DFT results

Task: estimate the MACE-MPA-0 (machine-learned potential) result for CaF2-type cobalt disilicide.
Answer: cell volume (Z = 4) 155.6 Å³

Q: What does LDA give for Ba2BiNbO6 in R-3?
A: The cell volume (hexagonal axes) is 458.8 Å³ and the number of formula units Z is 3.

Q: What does SCAN give for MgTiIrGa in F-43m, No. 216?
A: The cell volume is 234.9 Å³, the number of formula units Z is 4 and the volume per atom is 14.68 Å³.

Q: What does PBEsol give for Cs2MoOCl5 in I4mm?
A: The cell volume (18 atoms) is 521.6 Å³.

Q: What does HSE03 give for ZrVSn in I4/mmm, No. 139?
A: The cell volume (12 atoms) is 232.1 Å³ and the volume per atom is 19.34 Å³.

Q: What does r²SCAN+rVV10 give for Ag3InHfTe4 in P-43m?
A: The cell volume (9 atoms) is 305.3 Å³.

Task: estimate the WC result for BaMgAsH in P4/nmm, No. 129.
Answer: cell volume 178.7 Å³, number of atoms in the cell 8 and volume per atom 22.34 Å³

Task: estimate the r²SCAN+D3(BJ) result for InSbS3 in Cmc21, No. 36.
Answer: cell volume (20 atoms) 473.3 Å³

Q: What does MACE-MPA-0 (machine-learned potential) give for ordered Rb1.5K1.5AgO in P4mm, No. 99?
A: The cell volume is 328.6 Å³ and the number of atoms in the cell is 10.

Task: estimate the PET-OMATPES (a learned potential that was trained on r²SCAN), at its own relaxed structure and not DFT's result for C15 NbCr2.
Answer: cell volume (Z = 8) 332.6 Å³

Q: What does r²SCANh give for BaBeGe2S6 in P1, No. 1?
A: The cell volume is 222.9 Å³, the number of atoms in the cell is 10 and the volume per atom is 22.29 Å³.

Task: estimate the r²SCAN+D3(BJ)-ATM+SOC result for Au5Pd in R32, No. 155.
Answer: cell volume (hexagonal axes, Z = 3) 302.3 Å³ and volume per atom 16.80 Å³

Task: estimate the PET-MAD-S 1.6 (machine-learned potential) result for WO3 (tungstia) in P4/nmm, No. 129.
Answer: cell volume (Z = 2) 111.1 Å³

Task: estimate the PBEsol result for ordered SrSb0.5As2.5 in Cm, No. 8.
Answer: cell volume 417.1 Å³ and number of atoms in the cell 16

Q: What does r2SCAN give for Sr3Ni4In4 in I-43m, No. 217?
A: The cell volume is 495.9 Å³ and the number of formula units Z is 2.

Q: What does PBEsol give for Sr2Cu2O5 in Pbam, No. 55?
A: The cell volume is 217.9 Å³ and the number of atoms in the cell is 18.

Task: estimate the r2SCAN result for Mg5B2 in I4/mcm, No. 140.
Answer: cell volume (Z = 4) 483.3 Å³

Q: What does HSEsol give for Mg8Zn3GaSe12 in P1, No. 1?
A: The cell volume is 1197 Å³, the number of atoms in the cell is 48 and the volume per atom is 24.94 Å³.

Q: What does MACE-MPA-0+D3(BJ) (machine-learned potential) give for Sc2O3 (scandium sesquioxide) in R-3, No. 148?
A: The cell volume (hexagonal axes) is 370.3 Å³ and the number of formula units Z is 6.

Task: estimate the r2SCAN result for Mg2PtO4 in Imma, No. 74.
Answer: cell volume 309.7 Å³ and number of formula units Z 4

Q: What does HSEsol give for Y7In8GaTe16 in R-3m, No. 166?
A: The cell volume (hexagonal axes) is 3045 Å³, the number of atoms in the cell is 96 and the volume per atom is 31.72 Å³.

Q: What does r2SCAN give for Al2O3 (aluminum(III) oxide) in C2/c, No. 15?
A: The cell volume (Z = 4) is 231.3 Å³.

Task: estimate the PBE result for Cs2NaScF6 in P4/mmm.
Answer: cell volume (Z = 1) 185.3 Å³ and volume per atom 18.53 Å³

Q: What does HSE06 give for HfSiO4 (hafnium(IV) silicate) in I-4m2, No. 119?
A: The cell volume is 273.2 Å³ and the number of atoms in the cell is 12.